1. CaMnBi<sub>2</sub> [P4/nmm]: r²SCAN (remark: not the ground state) total spin moment per formula unit 4.36 μB
2. ScZrNi<sub>2</sub> [Amm2]: r²SCAN total spin moment per formula unit 0.00 μB
3. PbFeO(BO<sub>3</sub>) [Pnma]: r²SCAN+U+rVV10 total spin moment per formula unit 0.00 μB
4. Lu<sub>2</sub>ZnS<sub>4</sub> [R-3m]: r²SCAN total spin moment per formula unit 0.00 μB
5. orthorhombic silicon diarsenide [Pbam]: r²SCAN+rVV10 total spin moment per formula unit 0.00 μB
6. LiSnI<sub>3</sub> [Cmc2<sub>1</sub>]: HSE06 total spin moment per formula unit 0.00 μB
7. CsBa<sub>2</sub>IO<sub>6</sub> [P4/nmm]: PBE total spin moment per formula unit 0.00 μB
8. YbZnAlH [P4/nmm]: PBE total spin moment per formula unit 0.00 μB
9. Tc<sub>3</sub>Sb<sub>4</sub>As<sub>3</sub> [Im-3m]: r²SCAN total spin moment per formula unit 0.00 μB
10. Ca<sub>3</sub>MoO<sub>5</sub> [P1]: r²SCAN (remark: the magnetic order is undecided) total spin moment per formula unit 2.00 μB
11. AgFeSnSe<sub>4</sub> [Imma]: MVS (remark: another spin order may be lower) total spin moment per formula unit 3.12 μB
12. SrFe<sub>8</sub>In<sub>4</sub>V<sub>2</sub>O<sub>24</sub> [P-3m1]: r²SCAN+U total spin moment per formula unit 0.00 μB